First-principles data

Compound  Space group  expt.  Functional  Result
Al2TiO5  P-1  Al2TiO5 (Cmcm): heat capacity = 136.4 J/(mol K) (298 K)  r²SCAN, harmonic, at constant volume  r²SCAN-calculated harmonic lattice heat capacity C$_{v}$ at 298 K 132.8 J/(mol K)
CuInGa4Te8  P-42m  -  r²SCAN+rVV10  constant-volume heat capacity (Cv, 50 K) 157 J/(mol K); constant-volume heat capacity (Cv, 100 K) 263 J/(mol K); constant-volume heat capacity (Cv, 200 K) 323 J/(mol K); constant-volume heat capacity (Cv, 298 K) 337 J/(mol K); constant-volume heat capacity (Cv, 600 K) 346 J/(mol K); constant-volume heat capacity (Cv, 1000 K) 349 J/(mol K)
Sr2CaSn6  C2/m  -  DFT (r2SCAN)  energy above the hull (EAH) 123 meV/atom; cohesive energy per atom 3.27 eV/atom; density of states at the Fermi energy 0.41 per eV per atom; unenhanced Sommerfeld coefficient γ 8.73 mJ/(mol K²); calculated density 5.51 g/cm³; ΔH$_{f}$ (incl. SOC) -0.463 eV/atom
tetragonal BaMoO$_{4}$  -  heat capacity = 114.7 J/(mol K) (298 K)  PBEsol, quasi-harmonic to first order, at constant pressure, with the electrons' part, if any  C$_{p}$ at 300 K (PBEsol) 118.2 J/(mol K)
ZrNbCSn  P-3m1  -  PBEsol+DMFT  electronic heat capacity coefficient 3.352 mJ/(mol K²)
NiAs-type RhBi  -  -  PET-OMAD-S (machine-learned potential)  entropy (298.15 K) 85.28 J/(mol K)
SrAu$_{6}$Ge$_{2}$  P4/mmm  -  DFT (r2SCAN)  energy above the hull (EAH) 37 meV/atom; cohesive energy per atom 3.63 eV/atom; density of states at the Fermi energy 0.28 per eV per atom; unenhanced Sommerfeld coefficient γ 5.85 mJ/(mol K²); calculated density 13.18 g/cm³; ΔH$_{f}$ (incl. SOC) -0.282 eV/atom
Ir$_{2}$PtNi  Cmcm  -  PBEsol+DMFT  electronic heat capacity coefficient 11.612 mJ/(mol K²)